Crystal & Symmetry & Method & Remark & Result \\
\hline
Pb (lead) & Fm$\bar{3}$m & SCAN & - & unit cell volume 122.6 Å³; number of atoms in the cell 4; volume per atom 30.65 Å³ \\
BaMgGe & Pnma & MACE-MPA-0 (machine-learned potential) & - & unit cell volume 348.8 Å³; number of formula units Z 4 \\
Ba$_4$NiNbO$_8$ & Cmmm & PBEsol & - & unit cell volume (28 atoms) 420.0 Å³ \\
Sc4InAlN6 & C2/m & MACE-MPA-0+D3(BJ) (machine-learned potential) & - & unit cell volume 262.7 Å³; number of atoms in the cell 24 \\
SrPtAl$_2$ & R$\bar{3}$m & r2SCAN & - & unit-cell volume (hexagonal axes) 276.4 Å³; number of atoms in the cell 12; volume per atom 23.03 Å³ \\
Y$_2$Ni$_2$Se & R$\bar{3}$m & PET-OMat-S (machine-learned potential) & - & volume of the unit cell (hexagonal axes, Z = 3) 306.8 Å³; volume per atom 20.45 Å³ \\
HfPt$_2$S$_6$ & R$\bar{3}$ & r2SCAN+D3(BJ)-ATM & - & unit cell volume (hexagonal axes) 558.6 Å³; number of formula units Z 3; volume per atom 20.69 Å³ \\
W$_{14}$TaMo & I$\bar{4}$2m & PBE & - & unit cell volume 526.6 Å³; number of formula units Z 2 \\
Zr2GeSiO8 & C2 & rigid-ion Morse (force field) & doubtful & cell volume 611.3 Å³; number of atoms in the cell 24 \\
ScSi (scandium monosilicide) & Cmcm & r2SCAN & - & volume of the unit cell 617.6 Å³; number of formula units Z 16; volume per atom 19.30 Å³ \\
spinel Sn$_2$GeN$_4$ & - & r2SCAN & - & unit cell volume (56 atoms) 673.1 Å³ \\
Gd2Pt5Si2 & P4/mmm & r2SCAN & - & unit cell volume 156.7 Å³; number of atoms in the cell 9; volume per atom 17.42 Å³ \\
MgZn2S3 & P-3m1 & PBEsol & - & conventional cell volume (Z = 1) 98.12 Å³; volume per atom 16.35 Å³ \\
NbRuN2 & Pmc21 & PBEsol & - & unit cell volume 91.88 Å³; number of atoms in the cell 8; volume per atom 11.48 Å³ \\
SrWO$_4$ (strontium tungstate) & P2/c & PBEsol & - & cell volume V 165.0 Å³; number of formula units Z 2 \\
Nb4Co3Ni3Al2 & Pm & r2SCAN & - & conventional cell volume (Z = 1) 157.8 Å³ \\